Calculated properties

formula & space group & functional & result \\
\hline
Ba3CaSb2O9 & C2/c & r2SCAN meta-GGA & per-atom electron population of the occupied Ba(5p) states 5.9; centroid of the occupied Ba 5p PDOS (E$_{VBM}$ = 0) -10.56 eV; per-atom electron population of the occupied Sb(5s) states 0.7; centroid of the occupied Sb 5s PDOS (E$_{VBM}$ = 0) -7.09 eV; per-atom electron population of the occupied Sb(5p) states 1.1; centroid of the occupied Sb 5p PDOS (E$_{VBM}$ = 0) -3.75 eV \\
tetragonal Al4 In1 Ni5 & P4/mmm & r2SCAN meta-GGA & intensity reflection coefficient at 450 nm 50 %; intensity reflection coefficient at 550 nm 42 %; intensity reflection coefficient at 633 nm 33 %; intensity reflection coefficient at 650 nm 34 % \\